Q: What does r2SCAN give for Au2ZrGa (space group Fm-3m, No. 225)?
A: The magnetization M is 0.0 μB/atom.

Task: estimate the PBE result for MgZnSSe (space group P3m1, No. 156).
Answer: theoretical energy band gap 1.8 eV

Q: What does optB88-vdW give for CsCl-type HfRu (in the LuRu lattice)?
A: The near-Fermi-level density of states (DOS, window half-width ≈ 0.2 eV) is 0.250 states/eV per atom and the Fermi-surface average of v_F is 4.885 10⁵ m/s.

Q: What does HSE06 give for beryllium metaphosphate (space group P61, No. 169)?
A: The theoretical energy band gap is 8.2 eV.

Q: What does r2SCAN give for the Sr2PdAu (110) surface (space group Fm-3m, No. 225)?
A: The work function Φ is 2.4 eV.

Task: estimate the PBEsol result for CuZn (space group R-3m, No. 166) ((0001) biaxial strain, ε = +1.5%).
Answer: near-Fermi-level density of states (DOS, window half-width ≈ 0.2 eV) 0.278 states/eV per atom and mean biaxial stress (tension positive) 3.612 GPa

Task: estimate the r2SCAN result for Li2WO4·H2O (space group P21, No. 4).
Answer: minimum principal piezoelectric strain coefficient for a field along the polar axis -7.9 pC/N, maximum shear piezoelectric coefficient 19.2 pC/N and maximum thickness-shear mode (TSM) coupling k² 9.4 %

Task: estimate the PBE result for TaWGe4 (space group P4/mmm, No. 123).
Answer: near-Fermi-level density of states (DOS, window half-width ≈ 0.2 eV) 0.304 states/eV per atom

Task: estimate the LDA (VWN) result for sodium iron arsenide (space group P4/nmm, No. 129).
Answer: theoretical energy band gap 0.0 eV

Task: estimate the r²SCAN+rVV10 result for Si6BiAs3 (space group P-3m1, No. 164).
Answer: mass density 4.27 g/cc, signed distance to the hull of all other phases (positive above) 70 meV per atom, E_coh 4.06 eV per atom and total density of states (TDOS) at E_F 0.07 per eV per atom

Task: estimate the r2SCAN result for MgMoO3 (space group P-1).
Answer: magnetization M 0.0 μB/atom

Task: estimate the r2SCAN result for WNiIr (space group Imm2).
Answer: average volume per atom 14 Å³/atom

Q: What does PBEsol give for CsInSe2 (space group I4/mcm, No. 140)?
A: The lowest zone-center optical phonon frequency (negative if imaginary) is 47.00 cm-1, the mean electronic dielectric constant ε_∞ is 5.608, the average linear CTE at 300 K is 26.90 ppm/K, the CTE perpendicular to c at 300 K is 34.05 ppm/K, the c-axis coefficient of thermal expansion (CTE) at 300 K is 12.60 ppm/K and the mode-averaged Grüneisen parameter at T = 300 K is 1.293.

Task: estimate the r2SCAN result for RbNaNb2O6 (space group R3m, No. 160).
Answer: magnetization M 0.0 μB/atom

Q: What does r2SCAN give for L12 zirconium trialuminide?
A: The near-Fermi-level density of states (DOS, window half-width ≈ 0.2 eV) is 0.424 states/eV per atom and the Fermi-surface average of v_F is 7.552 10⁵ m/s.

Task: estimate the r2SCAN result for Li2V8Au3H7 (space group I-4m2, No. 119).
Answer: mass density 8.11 g/cc, E_coh 3.61 eV per atom and total density of states (TDOS) at E_F 0.251 per eV per atom

Experimentally, unstrained NbN (fcc, Fm-3m) has a resistivity of 78 μΩ cm. Experimentally, unstrained NbN (phase not stated) has a resistivity of 78 μΩ cm and an electron–phonon coupling constant of 0.95 (femtosecond pump-probe reflectivity).
Q: What does PBEsol give for δ′-niobium nitride ((0001) biaxial strain, ε = +2%)?
A: The lowest zone-center optical phonon frequency (negative if imaginary) is 158.7 cm-1, the basal-plane resistivity due to electron-phonon scattering at 300 K is 16.83 μΩ-cm, the ρ_ph(300 K) along c is 13.74 μΩ-cm, the electron-phonon coupling strength λ is 0.219 and the electronic mean free path at T = 300 K is 13.08 nm.

Q: What does PBE give for CsCl-type LiAg (space group Pm-3m, No. 221) (remark: doubtful)?
A: The Fermi-surface average of v_F is 8.968 10⁵ m/s.

Q: What does SevenNet-l3i5 (machine-learned potential) give for LaScTaNbO8 (space group I-4, No. 82) (periodic 1/1 multilayer)?
A: The ΔE_f is -3.1 eV per atom.

Task: estimate the PET-MAD-S 1.6 (machine-learned potential) result for LiCaF3 (space group Pm-3m, No. 221).
Answer: average volume per atom 10 Å³/atom

Task: estimate the r2SCAN result for LaAuGe (space group P63mc) (at 0.5 GPa) (remark: doubtful).
Answer: near-Fermi-level density of states (DOS, window half-width ≈ 0.2 eV) 0.194 states/eV per atom

Task: estimate the PBE result for AgBrCl2 (space group P42/m) (no spin).
Answer: theoretical minimum vertical gap between the valence and conduction bands 1.99 eV

Q: What does PBEsol give for Be2Al2S5 (space group C2, No. 5)?
A: The magnetization M is 0.0 μB/atom.

Q: What does PET-OMAD-S (machine-learned potential) give for ZrWC2 (space group P-6m2)?
A: The Hill shear modulus is 160.8 GPa, the Hill-averaged Young's modulus is 405.4 GPa, the elastic constant C11 is 507.9 GPa, the elastic constant C12 is 160.9 GPa, the elastic constant C13 is 165.5 GPa and the elastic constant C33 is 541.0 GPa.

Q: What does HSEsol give for CsMgAuSe2 (space group Cmme, No. 67)?
A: The average volume per atom is 29 Å³/atom.

Task: estimate the PBEsol result for SnSbTe (space group P3m1, No. 156).
Answer: ΔE_f -0.2 eV per atom

Task: estimate the r²SCAN+U result for CaNiMnO5 (space group P-1, No. 2).
Answer: mass density 4.28 g/cc and signed distance to the hull of all other phases (positive above) 12 meV per atom

Q: What does LDA give for BeH2S2 (space group Fdd2)?
A: The absorption length at 30.4 nm (TDDFT) is 276.3 nm, the absorption length at 58.4 nm (TDDFT) is 17.1 nm, the R(30.4 nm) from TDDFT is 0.23 %, the R(58.4 nm) from TDDFT is 10.9 % and the ratio of the absorption depth at 30.4 nm to that at 58.4 nm is 16.2.

Q: What does rev-vdW-DF2 give for Ba5Sb2Te5F6 (space group Pm, No. 6)?
A: The average volume per atom is 28 Å³/atom.

Q: What does r2SCAN give for NaZr2CS2 (space group P-3m1, No. 164)?
A: The average volume per atom is 17 Å³/atom.

Task: estimate the EAM (force field) result for PtCuAl (space group P3m1, No. 156) (remark: doubtful: it relaxed to a cell whose proportions differ from the given one's by over 8%).
Answer: elastic constant C44 39.13 GPa, polycrystalline Poisson's ratio ν (Hill average) 0.359, longitudinal wave velocity of the polycrystalline aggregate 4.297 km s⁻¹, speed of sound (shear waves, polycrystal) 2.016 km s⁻¹ and θ_D from elastic constants 280.5 K

Task: estimate the r²SCAN+rVV10 result for TiVO4 (space group Cm, No. 8).
Answer: magnetization M 0.2 μB/atom